Computed values

Y₄GeSe₃ (Cmmm, #65)
functional: r2SCAN meta-GGA
interband imaginary permittivity ε″ at 3 eV: 6.1
interband imaginary permittivity ε″ at 5 eV: 6.9

Sr₃MnN₃ (P6₃/m, #176), (10-11) face, Sr-terminated, with SrN beneath
functional: r2SCAN meta-GGA
vacuum work function: 2.51 eV

chalcopyrite ZnGeAs2 (I-42d), +3.6% biaxial strain in the (110) plane
functional: r2SCAN meta-GGA
perpendicular strain ε_⊥ along the (110) normal: -1.635 %

ordered GeS₀.₅Te₀.₅ (Pmc2₁, #26), 2D form, 2 ML
functional: r²SCAN+rVV10
remark: doubtful
surface EA: 3.50 eV

Ge, Li–Al complex (Liᵢ–Al_{Ge})
functional: HSE06 hybrid DFT
pair binding energy (Al_{Ge}′ + Liᵢ• → (Al_{Ge}-Liᵢ)×, positive means attraction): 0.34 eV

PbCl2-type CaF₂, S dopant on a F site, 4c (0.48, 0.25, 0.84)
functional: r²SCAN with HSE06 band edges
remark: further charges may be stable
transition level ε(2+/3+) measured from the VBM: 2.40 eV
transition level ε(2+/3+) measured down from the CBM: 7.61 eV
transition level ε(+/2+) measured from the VBM: 2.61 eV
transition level ε(+/2+) measured down from the CBM: 7.41 eV
transition level ε(0/+) measured from the VBM: 3.39 eV
transition level ε(0/+) measured down from the CBM: 6.63 eV

CaNiH4 (Cmcm)
functional: HSE06 hybrid DFT
calculated band gap E_g: 1.01 eV

SrCuIn5 (Cmcm)
functional: r2SCAN meta-GGA
ΔH_f: -0.28 eV per atom

La3IrAg (P-1)
functional: r2SCAN meta-GGA
calculated electronic band gap E_g with SOC included: 0.00 eV

WTeO6 (R-3)
functional: r2SCAN meta-GGA
√⟨u_c²⟩ of W at 298 K: 0.049 angstrom
r.m.s. amplitude of thermal vibration of W transverse to the c-axis at T = 298 K: 0.051 angstrom
√⟨u_c²⟩ of Te at 298 K: 0.049 angstrom
r.m.s. amplitude of thermal vibration of Te transverse to the c-axis at T = 298 K: 0.050 angstrom
√⟨u_c²⟩ of O at 298 K: 0.077 angstrom
r.m.s. amplitude of thermal vibration of O transverse to the c-axis at T = 298 K: 0.075 angstrom

Ca₂MnF₆ (P4₂/mnm, #136)
functional: r²SCAN + SOC
spin-only magnetisation: 0.43 T

GeSiC2 (R3m), at 5 GPa
functional: DFT (PBEsol)
lowest q = 0 optical phonon frequency ν_opt (minus sign if imaginary): 159.9 cm⁻¹
Tr(κ_L)/3 at 300 K: 201.4 W/mK
κ_L along the c axis at 300 K: 141.8 W/mK
orientation-averaged phonon thermal conductivity at 300 K for isotopically pure material: 263.1 W/mK

Ir (R-3m), (0001) surface, 13.3 Å film
functional: SG4
calculated band gap E_g: 0.00 eV
experiment: bulk Ir (fcc, Fm-3m): band gap 0 eV (a metal, no gap)

La3Zn2Ge4 (C2/m)
functional: r2SCAN meta-GGA
Drude plasma energy ħΩ_p: 2.44 eV
rms Fermi velocity ⟨v_F²⟩^(1/2): 4.03 ×10⁵ m/s
λ × ρ_0: 36.5 ×10⁻¹⁶ Ω m²
minimum plasma energy ħω_p: 1.90 eV
ω_p,max: 2.83 eV
ρλ product along the best axis: 30.9 ×10⁻¹⁶ Ω m²

CuInSnSe₄ (Imma, #74)
functional: hybrid HSE06, quasi-harmonic to first order
coefficient of linear thermal expansion α_L at 300 K, averaged over directions (HSE06 hybrid functional): 13.6 10⁻⁶/K
HSE06 average coefficient of linear thermal expansion between 300 and 1000 K: 14.0 10⁻⁶/K
average Grüneisen parameter at 300 K (HSE06): 1.50
HSE06 thermal pressure coefficient at 300 K: 2.46 MPa/K

LaGdCl₃ (C2/m, #12)
functional: r²SCAN+rVV10
hole effective mass along the b axis: 2.4 mₑ
hole band mass in a direction inclined at 4° to [100]: 5.5 mₑ
m_h* (4° from c*): 22 mₑ

CrB₄ (Pnnm, #58)
functional: r2SCAN meta-GGA
EFG tensor eigenvalue V_zz for Cr: 7.00 ×10²¹ V/m²
(V_xx − V_yy)/V_zz at the Cr site: 0.85
magnitude of the Cr quadrupole coupling constant: 25.4 MHz
highest Cr NQR frequency: 14.1 MHz

Eu₂BN₂I (P2₁/m, #11)
functional: r2SCAN meta-GGA
elastic tensor component C46: -0.7 GPa

CuInSn2O6 (R3), +1% uniaxial strain along [11-20]
functional: DFT (PBEsol)
calculated band gap E_g: 0.00 eV

TaAl₂W₃ (P4/mmm, #123)
functional: PET-OMat-S (machine-learned potential)
isotropic shear modulus μ (Hill approximation): 72.19 GPa
aggregate Young's modulus Y (VRH): 193.6 GPa
C11: 250.8 GPa
C12: 191.8 GPa
C13: 139.7 GPa
C33: 391.3 GPa

Sr₃Ni₂As₃ (Cmcm, #63)
functional: r2SCAN meta-GGA
unscreened Drude plasma energy: 1.78 eV
minimum unscreened plasma energy over polarizations: 0.69 eV
lowest volume plasmon energy E_p: 13.59 eV
fraction of incident sunlight absorbed by an opaque specimen: 59 %
daylight transmission at 10 nm thickness: 38 %
hyperbolic bandwidth: 0.26 eV

Hf2VS6 (R-3)
functional: rMGGAC
electronic density of states near the Fermi level (within about 0.2 eV): 0.460 states/eV per atom
spin polarisation in the vicinity of the Fermi level: 87.69 %
highest spin magnetic moment among all atomic sites: 1.321 Bohr magnetons

trigonal CuScS₂ (11-20)/cubic ZnTe (110) interface
functional: r²SCAN+rVV10 with HSE06 band edges
ΔE_v (CuScS₂ relative to ZnTe): -0.345 eV
ΔE_c (CuScS₂ relative to ZnTe): -0.530 eV

AlTaO₄ (C2/m, #12), Ta antisite on the Al site, growth conditions giving the lowest defect formation energy
functional: r²SCAN with HSE06 band edges
charge-state +2 formation energy (E_F at the VB maximum): -7.16 eV
charge-state +1 formation energy (E_F at the VB maximum): -2.85 eV
charge-state -1 formation energy (E_F at the VB maximum): 6.93 eV
charge-state -2 formation energy (E_F at the VB maximum): 12.99 eV